First-principles data

- InPt5 in Cmmm: DFT (r2SCAN) mean Bader effective charge QB of Pt -0.23 e, mean Bader effective charge QB of In 1.17 e
- InZr4C2P in P-6m2: DFT (r2SCAN) mean Bader effective charge QB of Zr 1.73 e, mean Bader effective charge QB of In -0.98 e, mean Bader effective charge QB of C -2.19 e, mean Bader effective charge QB of P -1.58 e
- PaSb2 in P4/nmm: r²SCAN+rVV10 mean Bader effective charge QB of Pa 1.59 e, mean Bader effective charge QB of Sb -0.79 e
- AuFeI4 in I-4: r²SCAN+U+rVV10 mean Bader effective charge QB of Fe 1.11 e, mean Bader effective charge QB of Au 0.04 e, mean Bader effective charge QB of I -0.29 e
- Ir3Fe9B4 in Pm: DFT (r2SCAN) mean Bader effective charge QB of Fe 0.46 e, mean Bader effective charge QB of Ir -0.70 e, mean Bader effective charge QB of B -0.52 e
- ZnPdSr3 in P21/m: DFT (r2SCAN) mean Bader effective charge QB of Sr 1.12 e, mean Bader effective charge QB of Pd -2.01 e, mean Bader effective charge QB of Zn -1.36 e
- Tl2Y4Cu4S9 in C2/m: DFT (r2SCAN) mean Bader effective charge QB of Tl 0.66 e, mean Bader effective charge QB of Y 2.00 e, mean Bader effective charge QB of Cu 0.46 e, mean Bader effective charge QB of S -1.24 e
- Zn4Ni3Mg in P4/mmm: DFT (r2SCAN) mean Bader effective charge QB of Mg 1.58 e, mean Bader effective charge QB of Ni -0.44 e, mean Bader effective charge QB of Zn -0.07 e